compound, symmetry, functional, result
MnHfSe3, "Ama2, No. 40", r2SCAN+rVV10, χ (monolayer) 4.91 eV; out-of-plane distance between a layer's outermost nuclei 6.51 Å; layer-to-layer distance in the crystal 9.55 Å; shortest interlayer contact 3.63 Å
NaAg2OsBr8, "P2/m, No. 10", r2SCAN+rVV10, χ (monolayer) 6.27 eV; out-of-plane distance between a layer's outermost nuclei 3.26 Å; layer-to-layer distance in the crystal 5.91 Å; shortest interlayer contact 3.57 Å
PbIF, P4/nmm, r2SCAN+rVV10, χ (monolayer) 4.13 eV; out-of-plane distance between a layer's outermost nuclei 6.11 Å; relaxation strain of the exfoliated layer -0.9 %; layer-to-layer distance in the crystal 8.91 Å; shortest interlayer contact 4.19 Å
BaRe2O8, "P-3m1, No. 164", r2SCAN+rVV10, χ (monolayer) 4.09 eV; out-of-plane distance between a layer's outermost nuclei 7.16 Å; relaxation strain of the exfoliated layer 0.7 %; layer-to-layer distance in the crystal 4.85 Å; shortest interlayer contact 3.08 Å